Simulation summary

vdW-DF run on HgCd₂S₃ [Imm2, no. 44] finished: cell volume = 324.7 Å³, number of formula units Z = 2, volume per atom = 27.06 Å³
PBEsol run on scheelite-type BaWO4 [I41/a] finished: cell volume = 394.8 Å³, number of formula units Z = 4
r²SCAN+U run on Ga₃MnO₆ [P1̄, no. 2] finished: cell volume (80 atoms) = 857.6 Å³
r²SCAN+D4 run on TaZr₃Se₈ [P3̄m1, no. 164] finished: cell volume = 299.6 Å³, number of formula units Z = 1